Simulation summary

MgCN₂ [R3̄m] by PET-MAD-S 1.6 (machine-learned potential) → unit cell volume (hexagonal axes, Z = 3) 130.6 Å³
Ba₂Y₂(CN₂)₅ [C2/m] by PBEsol → volume of the conventional unit cell (38 atoms) 570.4 Å³
SrMg₄Te₅ [P2₁3] by r2SCAN+rVV10 → cell volume V (Z = 4) 1345 Å³
Sc₂V₃O₈ [C2/m] by MACE-MPA-0 (machine-learned potential) → unit-cell volume 296.4 Å³, number of formula units Z 2, volume per atom 11.40 Å³
Y₂MgTe₄ [R3̄m] by r2SCAN+rVV10 → volume of the conventional unit cell (hexagonal axes, Z = 3) 674.1 Å³
ZnTaSbO₆ [F4̄3m] by PBEsol → unit cell volume (36 atoms) 473.2 Å³
TiSiO₄ [P2/c] by PBEsol → unit cell volume (12 atoms) 107.0 Å³, volume per atom 8.920 Å³
WMoO5 [Amm2] by PBEsol → unit-cell volume 183.4 Å³, number of formula units Z 2
V₂MoAl [P4₂/mmc] by PET-OMat-S (machine-learned potential) → unit cell volume (Z = 2) 115.1 Å³
Hg4S3Se [Pmm2] by PET-MAD-S 1.6 (machine-learned potential) → unit cell volume 216.1 Å³, number of formula units Z 1, volume per atom 27.01 Å³
TlRuOCl₄ [C2/m] by r2SCAN+rVV10 → unit-cell volume (Z = 2) 295.3 Å³
NbWMo [P3m1] by LDA → unit cell volume 47.08 Å³, number of atoms in the cell 3, volume per atom 15.69 Å³
SrAu₆In₂Al₂ [C2/m] by r2SCAN → unit cell volume 449.2 Å³, number of atoms in the cell 22
Al₂Te₅ [Cmc2₁] by rev-vdW-DF2 → unit-cell volume 907.3 Å³, number of formula units Z 4
La2AcTaO7 [Cmcm] by r2SCAN → unit cell volume 678.9 Å³, number of atoms in the cell 44
Ge₃Sn₂SiN₈ [Pm] by PBEsol → unit cell volume (14 atoms) 186.9 Å³, volume per atom 13.35 Å³